Simulation summary

compound, space group, method, mixing enthalpy with respect to Fm-3m PbF2 and Fm-3m BaF2 [meV atom⁻¹]
tetragonal BaPbF4, "P4/mmm, tetragonal", vdW-DF, 4.832